the Boltzmann equation for a metal (r2SCAN, scaled by Ziman's formula, with PBEsol's spin-orbit correction) run on ScPb (space group I41/amd) finished: phonon-limited electrical resistivity at 77 K from the Ziman formula = 5.64 μΩ-cm